Crystal & Method & Remark & Result \\
\hline
a-Ti$_{0.44}$Hf$_{0.32}$Y$_{0.24}$O$_x$ & r2SCAN+rVV10 & a learned potential made the glass & mean Born charge of Hf 5.14 e; mean Born charge of O -2.50 e; mean Born charge of Ti 4.73 e; mean Born charge of Y 4.07 e \\
a-S$_{0.63}$Se$_{0.24}$P$_{0.13}$ & r2SCAN+rVV10 & a learned potential made the glass & mean Born charge of P 2.09 e; mean Born charge of S -0.43 e; mean Born charge of Se 0.04 e \\